DFT results

PBEsol gives Ti2NbAl3 intermetallic in P-3m1, #164 a calculated band gap of 0.00 eV.
r2SCAN gives MgPdTe (magnesium palladium telluride) in F-43m, #216 a density of states within about 0.2 eV of the Fermi level of 0.047 states/eV per atom.
r2SCAN predicts that BaSr2Al in P4mm has a magnetic moment of 0.00 μB/atom.
rev-vdW-DF2 gives Pa3C (protactinium carbide) in Immm, #71 a formation energy of -0.17 eV/atom.
r2SCAN predicts that CaY3Pt4Zn2 intermetallic in C2, #5 has a mean distance from the Zn site to its 4 nearest neighbours of 2.613 Å.
r2SCAN gives YCu4Al2 intermetallic in I4/mmm, #139 a formation energy of -0.37 eV/atom.
r2SCAN+rVV10 with HSE06 band edges predicts that Li replacing Cd (Li_Cd) in ordered CdTe0.25Se0.75 in P-43m, #215 (in the growth that favours it most) (remark: further charges may be stable) has a formation energy with Fermi level at valence band top (charge +1) of 1.16 eV, a formation energy with Fermi level at valence band top (charge 0) of 1.04 eV and a formation energy with Fermi level at valence band top (charge -1) of 1.24 eV.
r2SCAN+rVV10 gives ordered RuTe1.5Se0.5 in Pm, #6 an absorption of a small sphere in water (400 to 700 nm) of 11 μm²/μm³ and an absorption of a small sphere in water (700 to 1350 nm) of 3.3 μm²/μm³.